First-principles data

PBEsol+DMFT gives Pd$_{3}$Cd (No. 221) a linear specific heat coefficient γ of 6.552 mJ/(mol K²). r²SCAN+rVV10 gives Ti$_{5}$S$_{8}$ (No. 6) an energy above the ground-state hull of 41 meV per atom, a cohesive energy per atom of 5.38 eV/atom, an electronic density of states at the Fermi level N(E$_{F}$) of 0.46 per eV per atom, a bare linear specific-heat coefficient γ$_{b}$ of 14.3 mJ/(mol K²) and a crystallographic density D$_{x}$ of 3.51 g cm⁻³. PBEsol+DMFT gives Sc$_{2}$Ni$_{2}$Sn (No. 65) a linear specific heat coefficient γ of 7.795 mJ/(mol K²). r²SCAN+rVV10 predicts that amorphous (In$_{2}$O$_{3}$)$_{0.429}$(SnO$_{2}$)$_{0.571}$ (remark: a learned potential made the glass) has a vibrational entropy S$_{vib}$ at 300 K of 2.55 k_B per atom and a zero-point vibrational energy of 63.8 meV per atom. r2SCAN gives Sr$_{5}$ZnGa$_{4}$ (No. 123) an energy above the ground-state hull of 102 meV per atom, a cohesive energy per atom of 2.53 eV/atom, an electronic density of states at the Fermi level N(E$_{F}$) of 0.55 per eV per atom, a bare linear specific-heat coefficient γ$_{b}$ of 13.0 mJ/(mol K²) and a crystallographic density D$_{x}$ of 4.44 g cm⁻³. r2SCAN predicts that MgNb$_{4}$O$_{10}$ (No. 1) has a vibrational entropy at 50 K of 10 J/(mol K), a vibrational entropy at 100 K of 50 J/(mol K), a vibrational entropy at 200 K of 156 J/(mol K), a vibrational entropy at 298 K of 256 J/(mol K), a vibrational entropy at 600 K of 477 J/(mol K) and a vibrational entropy at 1000 K of 658 J/(mol K). a learned potential, quasi-harmonic to first order, at constant pressure, on a structure that the potential relaxed and DFT didn't predicts that Pm$_{3}$Pd$_{20}$As$_{6}$ (No. 225) has a molar heat capacity C$_{p}$ at 300 K using a machine-learning force field of 713 J/(mol K). r2SCAN predicts that InGa$_{2}$Sn$_{3}$ (No. 224) has an energy above the ground-state hull of 162 meV per atom, a cohesive energy per atom of 2.81 eV/atom, an electronic density of states at the Fermi level N(E$_{F}$) of 0.49 per eV per atom, a bare linear specific-heat coefficient γ$_{b}$ of 6.96 mJ/(mol K²), a crystallographic density D$_{x}$ of 6.39 g cm⁻³ and a DFT+SOC formation energy of 0.165 eV/atom. r2SCAN predicts that the AuZn$_{3}$-based alloy with site fractions of 2/8 Ag on the Au sublattice and 7/24 In on the Zn sublattice (remark: it fails the test of stability) has a relative formation volume of -0.476 %, a ΔH$_{f}$ of -0.0748 eV/atom and a formation energy relative to competing phases of 0.089 eV/atom. r2SCAN gives LaCu$_{2}$In$_{5}$ (No. 71) an energy above the ground-state hull of 48 meV per atom, a cohesive energy per atom of 3.25 eV/atom, an electronic density of states at the Fermi level N(E$_{F}$) of 0.29 per eV per atom, a bare linear specific-heat coefficient γ$_{b}$ of 5.44 mJ/(mol K²) and a crystallographic density D$_{x}$ of 7.81 g cm⁻³. r2SCAN gives ordered Cd$_{0.8}$Zn$_{0.2}$S (No. 160) a C$_{v}$(50 K) of 16.6 J/(mol K), a C$_{v}$(100 K) of 29.6 J/(mol K), a C$_{v}$(200 K) of 42.2 J/(mol K), a C$_{v}$(298 K) of 46.2 J/(mol K), a C$_{v}$(600 K) of 48.8 J/(mol K) and a C$_{v}$(1000 K) of 49.6 J/(mol K). r2SCAN predicts that ZnPtO$_{3}$ (No. 148) has a vibrational entropy at 50 K of 7.0 J/(mol K), a vibrational entropy at 100 K of 25.0 J/(mol K), a vibrational entropy at 200 K of 63.5 J/(mol K), a vibrational entropy at 298 K of 96.5 J/(mol K), a vibrational entropy at 600 K of 171.0 J/(mol K) and a vibrational entropy at 1000 K of 231.5 J/(mol K). r2SCAN gives Sr$_{2}$Pt(OH)$_{8}$ (No. 14) a C$_{v}$(50 K) of 48 J/(mol K), a C$_{v}$(100 K) of 116 J/(mol K), a C$_{v}$(200 K) of 213 J/(mol K), a C$_{v}$(298 K) of 272 J/(mol K), a C$_{v}$(600 K) of 355 J/(mol K) and a C$_{v}$(1000 K) of 397 J/(mol K). PBEsol+DMFT gives TiPd(110) surface (No. 123) (9.9 Å thin film) a linear specific heat coefficient γ of 12.150 mJ/(mol K²). r²SCAN+rVV10 gives Au$_{3}$NbTe$_{4}$ (No. 215) a vibrational entropy at 50 K of 78.4 J/(mol K), a vibrational entropy at 100 K of 167.2 J/(mol K), a vibrational entropy at 200 K of 288.0 J/(mol K), a vibrational entropy at 298 K of 364.0 J/(mol K), a vibrational entropy at 600 K of 500.8 J/(mol K) and a vibrational entropy at 1000 K of 602.4 J/(mol K). r²SCAN, harmonic, at constant volume predicts that Ca$_{6}$Cd$_{2}$As$_{2}$S$_{5}$ (No. 166) has an isochoric heat capacity at 298 K from r2SCAN harmonic lattice dynamics of 351 J/(mol K).